Formula	Symmetry	Functional	Remark	Energy of mixing from MgZr3O and ZnZr3O in the Pm-3m structure [meV/atom]
magnesium zinc zirconium oxide MgZnZr6O2	#225	PBEsol+U	doubtful: the cell and its end members may not have kept one structure	6.585